[optB88-vdW] monoclinic ZnN6 [C2]: volume of the conventional unit cell = 386.0 Å³, number of formula units Z = 4
[PET-OMAD-S (machine-learned potential)] rhombohedral CdAlBiS [R3m]: volume of the conventional unit cell (hexagonal axes, Z = 3) = 336.9 Å³, volume per atom = 28.08 Å³
[HSE] tetragonal SrGaP [P4/nmm]: volume of the conventional unit cell = 164.5 Å³, number of atoms in the cell = 6, volume per atom = 27.42 Å³
[GGA-PBEsol] orthorhombic Hf2Ti2Mn3Ir [Pmmm]: volume of the conventional unit cell (Z = 1) = 115.8 Å³
[GGA-PBEsol] orthorhombic NdNiAl [Pnma]: volume of the conventional unit cell = 224.8 Å³, number of formula units Z = 4, volume per atom = 18.73 Å³
[r²SCAN] monoclinic KNi2P2 [C2/m]: volume of the conventional unit cell (Z = 2) = 189.0 Å³, volume per atom = 18.90 Å³
[PET-OMat-S (machine-learned potential)] orthorhombic ordered NaMg0.5Zn0.5BN2 [C222]: volume of the conventional unit cell (20 atoms) = 297.9 Å³
[r²SCAN] orthorhombic V2Ni3 [Cmcm]: volume of the conventional unit cell = 229.9 Å³, number of atoms in the cell = 20
[LDA] cubic K2NaP [F-43m]: volume of the conventional unit cell = 398.0 Å³, number of formula units Z = 4, volume per atom = 24.87 Å³
[GGA-PBE] α-scandium: volume of the conventional unit cell = 49.15 Å³, number of atoms in the cell = 2
[GGA-PBEsol] trigonal TaGeSi [P3_212]: volume of the conventional unit cell (9 atoms) = 135.5 Å³, volume per atom = 15.06 Å³
[PET-MAD-S 1.6+D3(BJ) (machine-learned potential)] rhombohedral Sb2SeTe2 [R3m]: volume of the conventional unit cell (hexagonal axes) = 460.1 Å³, number of formula units Z = 3
[r²SCAN] monoclinic Ir3Ge4 [C2/m]: volume of the conventional unit cell = 245.7 Å³, number of formula units Z = 2
[PET-OMAD-S (machine-learned potential)] hexagonal LaRu3SiGe [P6_3/mmc]: volume of the conventional unit cell (12 atoms) = 201.1 Å³
[r²SCAN] trigonal Zr3TiC2In2 [P3m1]: volume of the conventional unit cell = 140.6 Å³, number of formula units Z = 1
[r2SCAN+rVV10] orthorhombic SrCoS2 [Cmcm]: volume of the conventional unit cell (16 atoms) = 342.2 Å³
[r2SCAN+D3(BJ)] 2H-WSSe: volume of the conventional unit cell = 115.0 Å³, number of atoms in the cell = 6, volume per atom = 19.17 Å³
[GGA-PBE] tetragonal BaPbTi2O6 [P4/mmm]: volume of the conventional unit cell (Z = 1) = 128.1 Å³, volume per atom = 12.81 Å³
[r²SCAN] cubic LiAgO [F-43m]: volume of the conventional unit cell (12 atoms) = 152.5 Å³
[PET-MAD-S 1.6 (machine-learned potential)] SrMgGaGe2 [I-4m2]: volume of the conventional unit cell (10 atoms) = 223.9 Å³, volume per atom = 22.39 Å³
[r²SCAN] monoclinic PtB (platinum monoboride) [C2/m]: volume of the conventional unit cell (Z = 4) = 93.16 Å³
[r2SCAN+rVV10] rhombohedral CaY3ZnInSe8 [R3m]: volume of the conventional unit cell (hexagonal axes) = 1156 Å³, number of formula units Z = 3
[GGA-PBEsol] orthorhombic ordered W0.5Mo0.5 [Cmmm]: volume of the conventional unit cell (4 atoms) = 62.16 Å³, volume per atom = 15.54 Å³
[r²SCAN] monoclinic Fe2NiPt2Al [P2/m]: volume of the conventional unit cell (Z = 1) = 79.80 Å³, volume per atom = 13.30 Å³